At the DFT-r2SCAN level, Ni7PdSi8(010) surface (space group P-1, triclinic) (Ni termination above Si and Ni) shows an outward displacement of the outermost Ni atoms relative to the slab centre of -0.13 Å.
At the DFT-r2SCAN level, the (10-17) surface of Fe6Si (space group R-3m) (ending in Fe6Si over Fe6Si) shows an outward displacement of the outermost Fe atoms relative to the slab centre of 0.00 Å and an outward displacement of the outermost Si atoms relative to the slab centre of -0.04 Å.
According to DFT-r2SCAN, Y3IrCu2Al3(10-10) surface (space group P-62m, hexagonal) (Y termination above Cu) has an outward displacement of the outermost Y atoms relative to the slab centre of -0.12 Å.
According to DFT-r2SCAN, YbPdGa(001) surface (space group Pnma, orthorhombic) (Yb termination above Pd) has an outward displacement of the outermost Yb atoms relative to the slab centre of -0.06 Å.
At the DFT-r2SCAN level, the (011) surface of W3O7(PO4) (space group P212121) (ending in WO (out of WO2) over O (out of WO2) and OP) shows an outward displacement of the outermost W atoms relative to the slab centre of -0.64 Å and an outward displacement of the outermost O atoms relative to the slab centre of -0.10 Å.
At the DFT-r2SCAN level, the (10-10) surface of Ni7B3 (space group P63mc) (ending in Ni over 2 Ni) shows an outward displacement of the outermost Ni atoms relative to the slab centre of -0.11 Å.
According to DFT-r2SCAN, the (110) surface of ErCu4Au (space group F-43m) (ending in half a plane of Cu over ErCu2Au) has an outward displacement of the outermost Cu atoms relative to the slab centre of -0.16 Å.
According to DFT-r2SCAN, Ba4InNbO8(010) surface (space group Cmmm, orthorhombic) (O termination above Ba2O) has an outward displacement of the outermost O atoms relative to the slab centre of -0.02 Å.